DFT results

At the HSE06 level, NbVO4 (I41/a) shows a magnitude of the largest V magnetic moment within atomic spheres of 1.57 μ_B.

At the HSE06 level, Np₂VCl₈ (C2/m) shows a magnitude of the largest Np magnetic moment within atomic spheres of 3.67 μ_B and a magnitude of the largest V magnetic moment within atomic spheres of 2.50 μ_B.

According to HSE06, CsCuI₂Cl₆ (P1̄) has a magnitude of the largest Cu magnetic moment within atomic spheres of 0.52 μ_B and a magnitude of the largest I magnetic moment within atomic spheres of 0.12 μ_B.

According to HSE06, Ba₅GaRh₂O₁₁ (Pnma) has a magnitude of the largest Rh magnetic moment within atomic spheres of 0.90 μ_B and a magnitude of the largest O magnetic moment within atomic spheres of 0.24 μ_B.